DFT results

Ga₂Ni₄Sr₃ [C2/m]; r2SCAN meta-GGA; Sr-4d N(EF) per eV per Sr atom 0.35; Ni-3d N(EF) per eV per Ni atom 0.49; Ga-4s N(EF) per eV per Ga atom 0.045; Ga-4p N(EF) per eV per Ga atom 0.64
YFe3 [P63/mmc]; r2SCAN meta-GGA; Y-4d N(EF) per eV per Y atom 0.28; Fe-3d N(EF) per eV per Fe atom 0.45